Computed values

| formula | space group | method | result |
|---|---|---|---|
| CGeNbTi | P6̄m2, No. 187 | DFT-r2SCAN | volume of the unit cell (8 atoms) 110.3 Å³ |
| Ag₅Ba | F4̄3m, No. 216 | DFT-r2SCAN | volume of the conventional unit cell 526.6 Å³; number of atoms in the cell 24; volume per atom 21.94 Å³ |
| AlLa₂O₆Sc | I4/m, No. 87 | DFT-PBEsol | unit-cell volume (20 atoms) 237.0 Å³ |
| Mo3AsSe3 | P63/m | DFT-PBE | unit cell volume (14 atoms) 286.2 Å³ |